Simulation summary

Compound; Symmetry; System; Theory; Remark; Result
Ba3MgO9Sb2; P63/mmc, no. 194; Si_{Sb} center; r2SCAN with HSE06 band edges; further charges may be stable; "(0/-1) charge transition level above the VBM 1.88 eV; (0/-1) charge transition level below the CBM 2.94 eV"
InSiSe3; C2/m; N on Se's site, site 4i at 0.14 0 0.92; r2SCAN+rVV10 with HSE06 band edges; -; "(+1/0) charge transition level above the VBM 0.09 eV; (+1/0) charge transition level below the CBM 1.16 eV; (0/-1) charge transition level above the VBM 0.23 eV; (0/-1) charge transition level below the CBM 1.03 eV"